First-principles data

formula & symmetry & system & theory & result \\
\hline
trigonal Pt2Pd3Mg4 & P-3m1 & - & r2SCAN & density of states at the Fermi level 0.29 per eV per atom \\
tetragonal ordered Sr2Sb0.5As0.5 & P4/mmm & - & r²SCAN+rVV10 & mean interband ε″ (800–2500 nm) 1.1 \\
monoclinic Cs4AsBr & C2/c & - & r²SCAN+rVV10 & hull distance 43 meV atom⁻¹; atomization energy per atom 2.23 eV per atom; mass per unit volume 3.79 g/cm3 \\
Zn2NiIrO6 & P21/c & - & r²SCAN+U & elastic constant C46 4.0 GPa \\
MnAl2TiO6 & R3 & - & r²SCAN+U & Ti quadrupolar coupling magnitude 22.0 MHz; highest Ti NQR frequency 4.72 MHz \\
monoclinic Sn3Rh4Sb & Pm & - & r2SCAN & shear modulus 49.5 GPa; Young's modulus of elasticity 133 GPa; Poisson's ratio ν 0.34; mass per unit volume 9.91 g/cm3; bulk modulus of elasticity 131 GPa; universal anisotropy index (5G_V/GR + KV/KR − 6) 2.3 \\
WMoO6 & P21/c & - & HSE06 & calculated minimum direct band gap 1.69 eV; bandgap calculated with spin–orbit coupling (SOC) 1.61 eV; calculated Eg^dir (with SOC) 1.63 eV \\
C16H26B2N2O8 & P1 & - & r²SCAN+rVV10 shifted to the HSE06 gap & n (λ = 589 nm, E at 20° to b) 1.56; refractive index n for 589 nm light polarised at 41° to the c axis 1.72; refractive index at 589 nm for light polarized at 48° to a 1.75 \\
orthorhombic Ag2PdBa & Cmcm & - & r2SCAN & ε′(633 nm) -3.2; Im(ε) at 633 nm 10 \\
monoclinic AgCuK4As2 & C2/m & - & r²SCAN+rVV10 & mean Bader basin volume V_Bader of K 22.6 Å³; mean Bader basin volume V_Bader of Cu 24.2 Å³; mean Bader basin volume V_Bader of Ag 30.4 Å³; mean Bader basin volume V_Bader of As 39.5 Å³ \\
monoclinic WSn2O5 & P21/c & evaluated at temperature T = 600 K & r²SCAN+rVV10 & phonon thermal conductivity 0.86 W/(m·K); kL (no isotope scattering) 0.86 W/(m·K); phonon thermal conductivity κph in grains of size 100 nm 0.81 W/(m·K); lattice contribution to the thermal diffusivity 0.36 mm²/s; CV per unit volume 2.36 MJ/(m³ K); heat-capacity-weighted mean anharmonic linewidth relative to frequency (%) 8.0 \\
monoclinic Cu2TlBrCl2 & P21/m & - & r²SCAN+rVV10 shifted to the HSE06 gap & n(589 nm) nearly ⊥ ab 2.13; refractive index at 589 nm for light polarized at 5° to a 2.18; nb(589 nm) 2.18 \\